Simulation summary

formula & symmetry & theory & result \\
\hline
Ba$_3$Sn & P6$_3$/m & r2SCAN & Fermi-level DOS projected onto Ba 5d orbitals (per eV per Ba atom) 0.65; Fermi-level DOS projected onto Sn 5s orbitals (per eV per Sn atom) 0.005; Fermi-level DOS projected onto Sn 5p orbitals (per eV per Sn atom) 0.086 \\
CaAg3Rh4O12 & Im-3 & r2SCAN & electric field gradient (EFG) V$_{zz}$ at silver nuclei 4.42 ×10²¹ V/m²; asymmetry parameter of the electric field gradient at Ag 0.26; electric field gradient (EFG) V$_{zz}$ at calcium nuclei 0.00 ×10²¹ V/m²; electric field gradient (EFG) V$_{zz}$ at rhodium nuclei -1.79 ×10²¹ V/m²; asymmetry parameter of the electric field gradient at Rh 0.00; electric field gradient (EFG) V$_{zz}$ at oxygen nuclei -13.8 ×10²¹ V/m² \\